DFT results

Compound	Symmetry	Method	Remark	Result
YZrF7	P21	r²SCAN	-	ω_max 639 cm^-1; frequency of the highest longitudinal optical (LO) mode at the Γ point 638 cm^-1
columbite Nb2MgO6	-	r²SCAN	-	ω_max 911 cm^-1; mean phonon frequency 392 cm^-1; ΘD from the first moment of the phonon DOS 752 K; max. phononic bandgap width 0 cm^-1; ZPE 72.9 meV per atom; isochoric specific heat capacity (298 K) 0.540 kJ/(kg K)
C10H16CdN6NiO2	C2/c	r2SCAN+rVV10	-	ω_max 3534 cm^-1; mean phonon frequency 1111 cm^-1; ΘD from the first moment of the phonon DOS 2132 K; max. phononic bandgap width 670 cm^-1; ZPE 206.7 meV per atom; isochoric specific heat capacity (298 K) 0.898 kJ/(kg K)
Sr2Ag2SbP	P-6m2	r2SCAN+rVV10	may be too low, without LO-TO splitting	ω_max 243 cm^-1
Fe3Zr2Si	P63/mmc	r²SCAN	-	ω_max 365 cm^-1; mean phonon frequency 217 cm^-1; ΘD from the first moment of the phonon DOS 415 K; max. phononic bandgap width 35 cm^-1; ZPE 40.3 meV per atom; isochoric specific heat capacity (298 K) 0.359 kJ/(kg K)
mariinskite (Cr2BeO4)	-	r2SCAN+U	-	ω_max 991 cm^-1; frequency of the highest longitudinal optical (LO) mode at the Γ point 988 cm^-1; mean phonon frequency 486 cm^-1; ΘD from the first moment of the phonon DOS 931 K; max. phononic bandgap width 83 cm^-1; ZPE 90.3 meV per atom
ZnCs3Cl5	I4/mcm	r2SCAN+rVV10	-	ω_max 310 cm^-1; frequency of the highest longitudinal optical (LO) mode at the Γ point 310 cm^-1; mean phonon frequency 113 cm^-1; ΘD from the first moment of the phonon DOS 217 K; max. phononic bandgap width 136 cm^-1; ZPE 21.1 meV per atom
Zr5Sc2O13	R3	r²SCAN	-	ω_max 760 cm^-1; frequency of the highest longitudinal optical (LO) mode at the Γ point 755 cm^-1; mean phonon frequency 367 cm^-1; ΘD from the first moment of the phonon DOS 705 K; max. phononic bandgap width 15 cm^-1; ZPE 68.3 meV per atom